Simulation summary

DFT (r2SCAN) run on La2IrAgAl (P2_1/m, #11) finished: ħω_p (intraband, unscreened) = 2.84 eV, lowest principal unscreened plasma frequency = 2.43 eV, lowest volume plasmon energy Ep = 12.61 eV, −ε1/ε2 at 633 nm = 0.13, solar absorptance at zero transmittance = 42 %, T_lum (film thickness 10 nm) = 28 %
r²SCAN+rVV10 run on BaHfZnAs3 (P2_1/m, #11) finished: ħω_p (intraband, unscreened) = 2.46 eV, lowest principal unscreened plasma frequency = 1.48 eV, lowest volume plasmon energy Ep = 12.88 eV, solar absorptance at zero transmittance = 61 %, T_lum (film thickness 10 nm) = 47 %, spectral extent of optical hyperbolicity = 0.00 eV
DFT (r2SCAN) run on YTiP (P4/nmm, #129) finished: ħω_p (intraband, unscreened) = 3.42 eV, lowest principal unscreened plasma frequency = 2.22 eV, lowest volume plasmon energy Ep = 17.11 eV, solar absorptance at zero transmittance = 52 %, T_lum (film thickness 10 nm) = 35 %, spectral extent of optical hyperbolicity = 0.00 eV
DFT (r2SCAN) run on AcOsAl4Si2 (P4/mmm) finished: ħω_p (intraband, unscreened) = 3.67 eV, lowest principal unscreened plasma frequency = 2.93 eV, lowest volume plasmon energy Ep = 15.17 eV, solar absorptance at zero transmittance = 45 %, T_lum (film thickness 10 nm) = 23 %, spectral extent of optical hyperbolicity = 0.00 eV
r²SCAN+U run on Cu4MnCl6F (F-43m, #216) finished: ħω_p (intraband, unscreened) = 0.66 eV, lowest volume plasmon energy Ep = 0.89 eV, width of the transparent region above the plasmon frequency = 2.60 eV, solar absorptance at zero transmittance = 87 %, T_lum (film thickness 10 nm) = 95 %, average interband ε₂ between 800 and 2500 nm = 1.0
DFT (r2SCAN) run on MgIr6Ga5 (Cmmm, #65) finished: ħω_p (intraband, unscreened) = 4.80 eV, lowest principal unscreened plasma frequency = 4.68 eV, lowest volume plasmon energy Ep = 19.85 eV, solar absorptance at zero transmittance = 48 %, T_lum (film thickness 10 nm) = 28 %, spectral extent of optical hyperbolicity = 0.00 eV
DFT (r2SCAN) run on Ti5ZnAl2 (I4/mmm, #139) finished: ħω_p (intraband, unscreened) = 3.03 eV, lowest principal unscreened plasma frequency = 2.35 eV, lowest volume plasmon energy Ep = 16.12 eV, −ε1/ε2 at 633 nm = 0.12, solar absorptance at zero transmittance = 40 %, T_lum (film thickness 10 nm) = 24 %
r²SCAN+rVV10 run on Sr3LaTe4 (Cmmm) finished: ħω_p (intraband, unscreened) = 2.79 eV, lowest principal unscreened plasma frequency = 2.65 eV, lowest volume plasmon energy Ep = 1.08 eV, interband threshold energy Eib = 0.75 eV, width of the transparent region above the plasmon frequency = 0.00 eV, solar absorptance at zero transmittance = 77 %
DFT (r2SCAN) run on Ir5ZnGa4 (P4/mmm, #123) finished: ħω_p (intraband, unscreened) = 5.04 eV, lowest principal unscreened plasma frequency = 4.76 eV, lowest volume plasmon energy Ep = 19.90 eV, solar absorptance at zero transmittance = 46 %, T_lum (film thickness 10 nm) = 28 %, spectral extent of optical hyperbolicity = 0.00 eV
DFT (r2SCAN) run on Sr2Pt3Al4Ge (P-4m2, #115) finished: ħω_p (intraband, unscreened) = 4.73 eV, lowest principal unscreened plasma frequency = 2.13 eV, lowest volume plasmon energy Ep = 14.05 eV, −ε1/ε2 at 633 nm = 0.54, solar absorptance at zero transmittance = 33 %, T_lum (film thickness 10 nm) = 27 %
DFT (r2SCAN) run on Pt8In2As (P4/mmm, #123) finished: ħω_p (intraband, unscreened) = 3.19 eV, lowest principal unscreened plasma frequency = 2.94 eV, lowest volume plasmon energy Ep = 19.81 eV, −ε1/ε2 at 633 nm = 0.22, solar absorptance at zero transmittance = 37 %, T_lum (film thickness 10 nm) = 14 %
DFT (r2SCAN) run on NaCu3MnS4 (P-43m, #215) finished: ħω_p (intraband, unscreened) = 1.16 eV, lowest volume plasmon energy Ep = 17.73 eV, solar absorptance at zero transmittance = 76 %, T_lum (film thickness 10 nm) = 79 %, average interband ε₂ between 800 and 2500 nm = 5.4
r²SCAN+rVV10 run on NbBeBi (Cmcm, #63) finished: ħω_p (intraband, unscreened) = 3.88 eV, lowest principal unscreened plasma frequency = 2.01 eV, lowest volume plasmon energy Ep = 17.41 eV, solar absorptance at zero transmittance = 48 %, T_lum (film thickness 10 nm) = 24 %, spectral extent of optical hyperbolicity = 0.00 eV
r²SCAN+rVV10 run on La2GaSe (Cmcm) finished: ħω_p (intraband, unscreened) = 2.59 eV, lowest principal unscreened plasma frequency = 1.79 eV, lowest volume plasmon energy Ep = 11.76 eV, solar absorptance at zero transmittance = 53 %, T_lum (film thickness 10 nm) = 40 %, spectral extent of optical hyperbolicity = 0.00 eV
DFT (r2SCAN) run on La2YPdPt2Sn3 (Amm2, #38) finished: ħω_p (intraband, unscreened) = 2.63 eV, lowest principal unscreened plasma frequency = 2.09 eV, lowest volume plasmon energy Ep = 13.48 eV, −ε1/ε2 at 633 nm = 0.09, solar absorptance at zero transmittance = 46 %, T_lum (film thickness 10 nm) = 26 %
DFT (r2SCAN) run on Ca2Pd2Au (Immm, #71) finished: ħω_p (intraband, unscreened) = 4.68 eV, lowest principal unscreened plasma frequency = 3.99 eV, lowest volume plasmon energy Ep = 7.69 eV, −ε1/ε2 at 633 nm = 0.36, solar absorptance at zero transmittance = 45 %, T_lum (film thickness 10 nm) = 40 %
DFT (r2SCAN) run on Sc4Pd15In (P4/mmm) finished: ħω_p (intraband, unscreened) = 3.93 eV, lowest principal unscreened plasma frequency = 3.11 eV, lowest volume plasmon energy Ep = 8.98 eV, solar absorptance at zero transmittance = 44 %, T_lum (film thickness 10 nm) = 12 %, spectral extent of optical hyperbolicity = 0.00 eV
DFT (r2SCAN) run on Sc4RhPdCu2 (R-3m) finished: ħω_p (intraband, unscreened) = 5.12 eV, lowest principal unscreened plasma frequency = 5.03 eV, lowest volume plasmon energy Ep = 12.63 eV, −ε1/ε2 at 633 nm = 0.54, solar absorptance at zero transmittance = 39 %, T_lum (film thickness 10 nm) = 52 %
r²SCAN+U run on Sr4Nb3MoO12 (Im-3m) finished: ħω_p (intraband, unscreened) = 2.42 eV, lowest volume plasmon energy Ep = 1.38 eV, width of the transparent region above the plasmon frequency = 0.00 eV, solar absorptance at zero transmittance = 73 %, T_lum (film thickness 10 nm) = 71 %, average interband ε₂ between 800 and 2500 nm = 5.3
DFT (r2SCAN) run on Ta3Mo2B6 (Cmmm, #65) finished: ħω_p (intraband, unscreened) = 5.30 eV, lowest principal unscreened plasma frequency = 4.48 eV, lowest volume plasmon energy Ep = 23.86 eV, −ε1/ε2 at 633 nm = 0.16, solar absorptance at zero transmittance = 37 %, T_lum (film thickness 10 nm) = 24 %
DFT (r2SCAN) run on Ti3VRh12 (P4/mmm, #123) finished: ħω_p (intraband, unscreened) = 5.65 eV, lowest principal unscreened plasma frequency = 5.40 eV, lowest volume plasmon energy Ep = 9.55 eV, solar absorptance at zero transmittance = 31 %, T_lum (film thickness 10 nm) = 7 %, spectral extent of optical hyperbolicity = 0.00 eV
DFT (r2SCAN) run on ScHfZr2O (P4/mmm) finished: ħω_p (intraband, unscreened) = 4.10 eV, lowest principal unscreened plasma frequency = 3.77 eV, lowest volume plasmon energy Ep = 8.47 eV, −ε1/ε2 at 633 nm = 0.08, solar absorptance at zero transmittance = 40 %, T_lum (film thickness 10 nm) = 20 %
DFT (r2SCAN) run on WFeRhIr (I-4m2, #119) finished: ħω_p (intraband, unscreened) = 5.70 eV, lowest principal unscreened plasma frequency = 5.62 eV, solar absorptance at zero transmittance = 40 %, T_lum (film thickness 10 nm) = 12 %, spectral extent of optical hyperbolicity = 0.00 eV, average interband ε₂ between 800 and 2500 nm = 28
DFT (r2SCAN) run on Hf8Bi (I4/mmm, #139) finished: ħω_p (intraband, unscreened) = 2.86 eV, lowest principal unscreened plasma frequency = 2.77 eV, lowest volume plasmon energy Ep = 16.84 eV, solar absorptance at zero transmittance = 43 %, T_lum (film thickness 10 nm) = 23 %, spectral extent of optical hyperbolicity = 0.00 eV
DFT (r2SCAN) run on Ca5Ni2As (I4/mcm, #140) finished: ħω_p (intraband, unscreened) = 2.25 eV, lowest principal unscreened plasma frequency = 1.21 eV, lowest volume plasmon energy Ep = 10.96 eV, solar absorptance at zero transmittance = 54 %, T_lum (film thickness 10 nm) = 40 %, spectral extent of optical hyperbolicity = 0.00 eV
DFT (r2SCAN) run on VRe (Pm-3m, #221) finished: ħω_p (intraband, unscreened) = 5.47 eV, lowest volume plasmon energy Ep = 12.39 eV, solar absorptance at zero transmittance = 38 %, T_lum (film thickness 10 nm) = 16 %, average interband ε₂ between 800 and 2500 nm = 59
DFT (r2SCAN) run on MgRh4In3 (I4/mmm) finished: ħω_p (intraband, unscreened) = 4.55 eV, lowest principal unscreened plasma frequency = 4.39 eV, lowest volume plasmon energy Ep = 14.35 eV, solar absorptance at zero transmittance = 45 %, T_lum (film thickness 10 nm) = 26 %, spectral extent of optical hyperbolicity = 0.00 eV
DFT (r2SCAN) run on Mg3Sn2 (R-3c) finished: ħω_p (intraband, unscreened) = 2.62 eV, lowest principal unscreened plasma frequency = 1.68 eV, lowest volume plasmon energy Ep = 12.41 eV, solar absorptance at zero transmittance = 45 %, T_lum (film thickness 10 nm) = 13 %, spectral extent of optical hyperbolicity = 0.08 eV
DFT (r2SCAN) run on MgGaAl (P-6m2, #187) finished: ħω_p (intraband, unscreened) = 9.08 eV, lowest principal unscreened plasma frequency = 8.71 eV, lowest volume plasmon energy Ep = 13.86 eV, −ε1/ε2 at 633 nm = 0.78, solar absorptance at zero transmittance = 16 %, T_lum (film thickness 10 nm) = 11 %
r²SCAN+rVV10 run on BaAuAs2 (Cmcm, #63) finished: ħω_p (intraband, unscreened) = 4.74 eV, lowest principal unscreened plasma frequency = 1.75 eV, lowest volume plasmon energy Ep = 11.68 eV, solar absorptance at zero transmittance = 48 %, T_lum (film thickness 10 nm) = 46 %, spectral extent of optical hyperbolicity = 1.08 eV
DFT (r2SCAN) run on Ba3Zn2Sn2 (C2/m, #12) finished: ħω_p (intraband, unscreened) = 1.99 eV, lowest principal unscreened plasma frequency = 1.57 eV, lowest volume plasmon energy Ep = 9.80 eV, solar absorptance at zero transmittance = 55 %, T_lum (film thickness 10 nm) = 33 %, spectral extent of optical hyperbolicity = 0.00 eV
DFT (r2SCAN) run on WPt5 (Cmmm) finished: ħω_p (intraband, unscreened) = 4.10 eV, lowest principal unscreened plasma frequency = 3.49 eV, solar absorptance at zero transmittance = 33 %, T_lum (film thickness 10 nm) = 9 %, spectral extent of optical hyperbolicity = 0.00 eV, average interband ε₂ between 800 and 2500 nm = 56